Simulation summary

r2SCAN+rVV10 gives KAuO2(011) deposited on CuInSe2(101) a work of separation W_sep of 0.726 J m-2, a shortest nearest-neighbor distance across the interface of 2.22 Å and an interface dipole potential step ΔV of -0.609 eV.
r2SCAN gives Al8Ni2Pt3AgIr2 [Amm2] an average distance from Ag to its 12 nearest neighbors of 2.740 Å.
PBEsol gives ordered MgS0.4Se0.2Te0.4 [Cm] a mean atomic volume of 27.1 Å^3/atom.
r2SCAN predicts that the silver scandium aluminum selenide AgSc4AlSe8 [P-42m] (uniaxial [100] strain of +2.4%, laterally clamped) has a calculated electronic band gap of 1.94 eV.